ZnPt₃Ca₂ (space group R-3m, no. 166) | DFT (r2SCAN) | calculated band gap with spin-orbit coupling 0.00 eV
IrRh₃Na₄S₈ (space group R-3m, no. 166) | hybrid DFT (HSE06) | calculated band gap with spin-orbit coupling 1.83 eV
BiNd₂N (space group P4/nmm, no. 129) | r2SCAN+rVV10 (remark: 4f levels left out) | calculated band gap with spin-orbit coupling 0.00 eV
Cs16Cu16TeSe15 (space group Fmm2) | HSEsol | calculated band gap with spin-orbit coupling 2.49 eV | density 4.33 g/cm³ | energy above competing phases 28 meV/atom
U₃SrCs₄O₁₂ (space group Im-3m, no. 229) | hybrid DFT (HSE06) | calculated band gap with spin-orbit coupling 2.93 eV
WTeSe (space group C2/m, no. 12) | hybrid DFT (HSE06) | calculated band gap with spin-orbit coupling 0.00 eV
Zn₂MoO₄(Se₀.₂Te₀.₈O₃) (space group P2₁, no. 4), chemically disordered alloy | hybrid DFT (HSE06) | calculated band gap with spin-orbit coupling 4.89 eV | calculated gap bowing 0.39 eV
GaN₁₋ₓSbₓ (x = 0.021) (space group P6₃mc, no. 186), chemically disordered alloy | hybrid DFT (HSE06) | calculated band gap with spin-orbit coupling 2.14 eV
Y₄TeSe₃ (space group Pm-3m, no. 221) | r2SCAN+rVV10 | calculated band gap with spin-orbit coupling 0.00 eV
Ca2AgSb (space group Fm-3m) | r2SCAN+rVV10 | calculated band gap with spin-orbit coupling 0.00 eV
BiZnAu₅ (space group P4/mmm, no. 123) | hybrid DFT (HSE06) | calculated band gap with spin-orbit coupling 0.00 eV
BiY₄As₃ (space group P6₃/mmc, no. 194) | hybrid DFT (HSE06) | calculated band gap with spin-orbit coupling 0.00 eV
GaPtFe₂ (space group P4/mmm, no. 123) | DFT (r2SCAN) | calculated band gap with spin-orbit coupling 0.00 eV
PaCuCsTe₄ (space group P2₁/m, no. 11) | hybrid DFT (HSE06) | calculated band gap with spin-orbit coupling 0.00 eV
Pt₄Sr₂Ge₃As (space group P-4m2, no. 115) | DFT (r2SCAN) | calculated band gap with spin-orbit coupling 0.00 eV
SbP2 (space group C2/m) | r2SCAN+rVV10 | calculated band gap with spin-orbit coupling 0.00 eV